At the r2SCAN+rVV10 level, Pb$_2$Te$_5$ (P1) shows a unit-cell volume of 242.8 Å³ and a number of atoms in the cell of 7.
According to GGA-PBEsol, SrPb$_4$Se$_4$S (Immm) has a conventional cell volume (20 atoms) of 562.0 Å³.
At the SevenNet-0 (machine-learned potential) level, HfTi2C3 (Immm) shows a cell volume of 132.8 Å³ and a number of atoms in the cell of 12.
At the r²SCAN level, ordered Sc$_2$In$_{0.5}$Ga$_{0.5}$ (Amm2) shows a cell volume V (12 atoms) of 260.8 Å³ and a volume per atom of 21.73 Å³.
At the PET-OMat-S (machine-learned potential) level, BeSiAs$_2$ (Amm2) shows a conventional cell volume (32 atoms) of 621.9 Å³.
According to r2SCAN+rVV10, Rb$_3$PrPm$_2$S$_6$ (C2/m) has a unit cell volume of 693.8 Å³ and a number of formula units Z of 2.
According to r²SCAN, TaSi2C3 (Cmc21) has a cell volume V (Z = 4) of 271.5 Å³.
At the DFT-LDA level, Sr$_2$IrPtC$_2$ (Pmmm) shows a volume of the unit cell of 113.8 Å³ and a number of formula units Z of 1.